When AgBa2In6Rh in P-3m1 is calculated with r2SCAN meta-GGA, the E_f is -0.42 eV atom⁻¹.
We ran GGA-PBEsol on Mg2Rh in C2/c and found that its electronic density of states near the Fermi level (within about 0.2 eV) is 0.452 states/eV per atom, its shear modulus (VRH average) is 25.85 GPa, its VRH-averaged elastic modulus E is 70.66 GPa, its Drude plasma energy ħω_p averaged over directions is 4.566 eV, its directionally averaged resistivity–mean free path product is 13.39 10⁻¹⁶ Ω m² and its Poisson's ratio (Hill) is 0.367.